With r²SCAN, we obtain for rhombohedral Sc2Zr2Ir3 (R-3m) a bare plasma frequency ωpl of 4.13 eV, a root mean square (RMS) electron velocity on the Fermi surface of 5.91 ×10⁵ m/s, a figure of merit ρ0λ of 17.7 ×10⁻¹⁶ Ω m², an ωp,min of 3.15 eV, an ωp,max of 4.55 eV and a resistivity–mean free path product along the best axis of 14.7 ×10⁻¹⁶ Ω m².
With r²SCAN, we obtain for Sc4CuZn2Al (R-3m) a bare plasma frequency ωpl of 3.74 eV, a root mean square (RMS) electron velocity on the Fermi surface of 4.01 ×10⁵ m/s, a figure of merit ρ0λ of 15.0 ×10⁻¹⁶ Ω m², an ωp,min of 3.70 eV, an ωp,max of 3.75 eV and a resistivity–mean free path product along the best axis of 14.8 ×10⁻¹⁶ Ω m².
Calculations on orthorhombic FeNi2Rh3 (Cmmm) with r²SCAN yield a bare plasma frequency ωpl of 5.55 eV, a root mean square (RMS) electron velocity on the Fermi surface of 4.30 ×10⁵ m/s, a figure of merit ρ0λ of 8.63 ×10⁻¹⁶ Ω m², an ωp,min of 5.14 eV, an ωp,max of 5.97 eV and a resistivity–mean free path product along the best axis of 6.98 ×10⁻¹⁶ Ω m².
With r²SCAN, we obtain for Ca2Zn2Sn3 (Cmcm) a bare plasma frequency ωpl of 3.01 eV, a root mean square (RMS) electron velocity on the Fermi surface of 5.66 ×10⁵ m/s, a figure of merit ρ0λ of 35.4 ×10⁻¹⁶ Ω m², an ωp,min of 1.95 eV, an ωp,max of 3.86 eV and a resistivity–mean free path product along the best axis of 22.9 ×10⁻¹⁶ Ω m².
With r²SCAN, we obtain for orthorhombic Mg3Hf5 (Pmm2) a bare plasma frequency ωpl of 2.18 eV, a root mean square (RMS) electron velocity on the Fermi surface of 2.49 ×10⁵ m/s, a figure of merit ρ0λ of 28.8 ×10⁻¹⁶ Ω m², an ωp,min of 1.18 eV, an ωp,max of 3.38 eV and a resistivity–mean free path product along the best axis of 13.2 ×10⁻¹⁶ Ω m².
Calculations on orthorhombic LaHf4N6 (Cmcm) with r²SCAN yield a bare plasma frequency ωpl of 3.00 eV, a root mean square (RMS) electron velocity on the Fermi surface of 6.71 ×10⁵ m/s, a figure of merit ρ0λ of 39.8 ×10⁻¹⁶ Ω m², an ωp,min of 1.59 eV, an ωp,max of 4.49 eV and a resistivity–mean free path product along the best axis of 18.9 ×10⁻¹⁶ Ω m².
Calculations on triclinic Ag3Zn2Al3 (P-1) with r²SCAN yield a bare plasma frequency ωpl of 6.92 eV, a root mean square (RMS) electron velocity on the Fermi surface of 10.4 ×10⁵ m/s, a figure of merit ρ0λ of 11.4 ×10⁻¹⁶ Ω m², an ωp,min of 6.22 eV, an ωp,max of 7.41 eV and a resistivity–mean free path product along the best axis of 10.0 ×10⁻¹⁶ Ω m².
Calculations on TaOs3Be8 (P3m1) with r²SCAN yield a bare plasma frequency ωpl of 3.50 eV, a root mean square (RMS) electron velocity on the Fermi surface of 4.68 ×10⁵ m/s, a figure of merit ρ0λ of 20.0 ×10⁻¹⁶ Ω m², an ωp,min of 2.53 eV, an ωp,max of 3.89 eV and a resistivity–mean free path product along the best axis of 16.3 ×10⁻¹⁶ Ω m².